DFT results

We ran MACE-MPA-0 (machine-learned potential) on Sr2PtZn3 (space group R-3m) and found that its unit cell volume (hexagonal axes) is 382.2 Å³ and its number of atoms in the cell is 18.

We ran MACE-MPA-0 (machine-learned potential) on MgAu2GeO4 (space group I-4) and found that its unit-cell volume (16 atoms) is 232.8 Å³.